{"formula": "ZnSnN₂ (zinc tin nitride)", "sg": "P6̄m2", "xc": "PBEsol", "unit cell volume (4 atoms) [Å³]": 51.22}